DFT results

Task: estimate the BLYP result for a (001)-oriented F6GaY surface (Fm-3m, no. 225) (film thickness 16.2 Å).
Answer: surface ionization potential (IP) 8.7 eV

Q: What does DFT-r2SCAN give for AuInNb4 (Cmmm, no. 65)?
A: The DOS at E_F with SOC is 0.57 per eV per atom.

Q: What does r2SCAN+rVV10 give for a neutral Ga vacancy in Ca2PdGa (R3m) (Ga-rich)?
A: The unrelaxed defect formation energy is 1.55 eV.

Task: estimate the SCAN+rVV10 result for AuLaP2Zn (P3m1, no. 156) (fixed LaAuZnAs2 cell).
Answer: computed band-gap energy 0.0 eV

Task: estimate the DFT-r2SCAN result for the (100) facet of CrGe (chromium monogermanide) (P213, no. 198) (Cr-terminated, with Ge beneath).
Answer: workfunction 4.3 eV

Q: What does DFT-r2SCAN give for O4SbY (P-1, no. 2) (remark: without LO-TO splitting)?
A: The highest optical phonon frequency at Γ is 785 cm-1.

Q: What does DFT-r2SCAN give for V5WMn4 (P4/mmm)?
A: The ρλ figure of merit along the worst transport axis is 159 ×10⁻¹⁶ Ω m².

Task: estimate the DFT-r2SCAN result for BiMg8 (I4/mmm, no. 139).
Answer: V_zz at the Bi nucleus -14.4 ×10²¹ V/m², asymmetry parameter η of the Bi EFG tensor 0.00, modulus of the bismuth nuclear quadrupole coupling e²Qq/h 147 MHz and highest zero-field quadrupole resonance frequency of the Bi nuclei 24.5 MHz

Q: What does r2SCAN+rVV10 give for Br6HfPb (C2/m, no. 12)?
A: The E_above_hull is 31 meV atom⁻¹, the cohesive energy per atom is 3.68 eV/atom, the theoretical density is 5.42 g/cc and the formation energy E_f calculated with spin–orbit coupling (SOC) is -1.307 eV/atom.

Q: What does DFT-r2SCAN give for AgAu5Ga2 (Immm, no. 71)?
A: The average Bader volume of Ag is 17.1 Å3, the average Bader volume of Au is 19.1 Å3 and the average Bader volume of Ga is 13.3 Å3.

Q: What does DFT-r2SCAN give for N3ScTiV (P3m1, no. 156)?
A: The net magnetic moment μ is 0.0 μ_B/atom.

Q: What does r2SCAN+rVV10 give for FeAl6(111) (Cmcm)/NbAs(001) (I41md)?
A: The shortest distance across the interface is 2.60 angstrom.

Task: estimate the DFT-r2SCAN result for interstitial hafnium (Hf_i) diffusion in ordered Si0.5Ge0.5 (ordered zinc-blende, charge state +1, unpaired electrons: 3) (remark: If the spin changes on the way, to 1 unpaired electrons, the barrier in r2SCAN could be as low as 1.88 eV; If the spin changes on the way, to 1 unpaired electrons, the barrier in HSE06 could be as low as 1.95 eV).
Answer: migration energy barrier for 3D percolation 2.15 eV

Task: estimate the r2SCAN+rVV10 result for Tl3ZnBr5 (I4/mcm).
Answer: electron effective mass 0.86 m_e

Q: What does DFT-r2SCAN give for InLiNa2P2 (Ibam, no. 72)?
A: The enthalpy of formation is -0.6 eV/atom.

Task: estimate the r2SCAN+rVV10 result for AgCuTe3Zr (C2/m, no. 12).
Answer: shear modulus 21.9 GPa, E-modulus 56.2 GPa, negative ratio of transverse to axial strain 0.28, theoretical density 6.73 g/cc, bulk modulus B 40.9 GPa and universal elastic anisotropy (A_U) 0.52

Q: What does r2SCAN, of the electrons alone, at long wavelengths give for BSO4F (P3)?
A: The birefringence is 0.051 and the refractive index is 1.488.

Task: estimate the DFT-PBEsol result for BGaP4Sb2 (Pm, no. 6).
Answer: lowest ω_opt(Γ) (< 0 if imaginary) 60.80 cm-1

Q: What does HSE06+SOC give for n-type carriers in In2Se3TeZn (P1, no. 1)?
A: The max. power factor/τ (T = 300 K) is 1.5 ×10¹⁰ W/(m K² s), the max. power factor/τ (T = 600 K) is 4.9 ×10¹⁰ W/(m K² s) and the max. power factor/τ (T = 900 K) is 12 ×10¹⁰ W/(m K² s).

Q: What does DFT-HSE06 give for As2AuPt (P-3m1, no. 164)?
A: The computed band-gap energy is 0.0 eV.

Task: estimate the DFT-r2SCAN result for a (001)-oriented ordered Hf0.6Ti0.4N surface (I4/mmm, no. 139) (film thickness 11.0 Å).
Answer: DOS within ~0.2 eV of E_F 0.432 states/eV per atom

Q: What does r2SCAN+rVV10 give for amorphous Ga0.3As0.05S0.65 (remark: a learned potential made the glass)?
A: The c_v (harmonic, 100 K) is 0.283 J/g·K, the c_v (harmonic, 150 K) is 0.376 J/g·K, the c_v (harmonic, 200 K) is 0.432 J/g·K, the c_v (harmonic, 250 K) is 0.467 J/g·K, the c_v (harmonic, 300 K) is 0.488 J/g·K and the c_v (harmonic, 400 K) is 0.513 J/g·K.

Q: What does DFT-r2SCAN give for Y2Cd3Pb3 (Pmmm)?
A: The electron occupation of the 6p subshell per lead atom is 3.0 and the Pb 6p-band center vs. E_F (occupied states) is -2.66 eV.

Task: estimate the r2SCAN+rVV10 result for Pnnm FeP2(010) on P-3m1 HfS2(0001).
Answer: W_sep 0.290 J/m^2, shortest distance across the interface 3.18 angstrom and interfacial dipole shift -0.140 eV

Task: estimate the HSE06+SOC result for valence-band holes in CdNa2S4Sn (I-4, no. 82).
Answer: S (300 K, doping 1e+18 cm⁻³) 483 μV K⁻¹, S (300 K, doping 1e+19 cm⁻³) 290 μV K⁻¹, S (300 K, doping 1e+20 cm⁻³) 129 μV K⁻¹ and S (300 K, doping 1e+21 cm⁻³) 69 μV K⁻¹

Task: estimate the DFT-r2SCAN result for Ba2AgGa4Al3 (P-4m2).
Answer: volume 23 Å³ per atom

Q: What does DFT-r2SCAN give for hexagonal Laves phase HoMg2?
A: The ε_2 at 0.5 eV excluding the intraband (Drude) term is 115, the ε_2 at 0.75 eV excluding the intraband (Drude) term is 59, the ε_2 at 1 eV excluding the intraband (Drude) term is 34, the ε_2 at 1.25 eV excluding the intraband (Drude) term is 18, the ε_2 at 1.5 eV excluding the intraband (Drude) term is 10 and the ε_2 at 2 eV excluding the intraband (Drude) term is 9.4.

Task: estimate the DFT-r2SCAN result for CrInNi6 (P4/mmm, no. 123).
Answer: ω_p 3.14 eV, root-mean-square Fermi velocity 2.11 ×10⁵ m/s, ρλ 13.3 ×10⁻¹⁶ Ω m², ħω_p,min 2.73 eV, Drude plasma energy (maximum over directions) 3.32 eV and resistivity × MFP along the best axis 12.0 ×10⁻¹⁶ Ω m²

Q: What does r2SCAN+rVV10 give for Ba3P3Sn (P21/c, no. 14)?
A: The Ba-projected ⟨ω_ph⟩ is 76 cm-1, the Sn-projected ⟨ω_ph⟩ is 131 cm-1 and the P-projected ⟨ω_ph⟩ is 201 cm-1.

Task: estimate the DFT-r2SCAN result for BaPt4Si12 (Im-3).
Answer: Si–Si nearest-neighbor distance 2.37 angstrom, minimum Pt–Si interatomic distance 2.45 angstrom and minimum Ba–Si interatomic distance 3.28 angstrom

Q: What does DFT-r2SCAN give for LaYNi2Ge2 (P-3m1)?
A: The V_zz at the La nucleus is -9.50 ×10²¹ V/m², the asymmetry parameter η of the La EFG tensor is 0.00, the modulus of the lanthanum nuclear quadrupole coupling e²Qq/h is 47.3 MHz, the highest zero-field quadrupole resonance frequency of the La nuclei is 10.1 MHz, the V_zz at the Y nucleus is -1.86 ×10²¹ V/m² and the asymmetry parameter η of the Y EFG tensor is 0.00.

Q: What does r2SCAN+D3(BJ) give for GeHfN4Sn2 (Cm, no. 8)?
A: The enthalpy of formation is -0.5 eV/atom.